DFT results

With r2SCAN+rVV10, we obtain for RbTl3Pu2Se6 in C2/m an E_f of -1.15 eV/atom.
With DFT-r2SCAN, we obtain for PdSi2Y2 in C2/m, no. 12 a G of 62.7 GPa, an elastic modulus (E) of 157 GPa, a negative ratio of transverse to axial strain of 0.25, a volumetric mass density of 5.66 g/cm^3, a bulk modulus B of 105 GPa and an elastic anisotropy index Aᵁ of 0.17.
Calculations on Na on the Si site (NaSi) in β-N4Si3 (defect formation energy minimized over growth conditions) with r2SCAN with HSE06 band edges yield a defect formation energy at the valence band maximum (q = +3) of 6.32 eV, a defect formation energy at the valence band maximum (q = +2) of 7.64 eV, a defect formation energy at the valence band maximum (q = 0) of 8.52 eV, a defect formation energy at the valence band maximum (q = -1) of 9.79 eV, a defect formation energy at the valence band maximum (q = -2) of 11.64 eV and a defect formation energy at the valence band maximum (q = -3) of 14.25 eV.
With DFT-r2SCAN, we obtain for Ir3LaSi2 in P6/mmm, no. 191 a density of states at the Fermi level of 0.31 per eV per atom.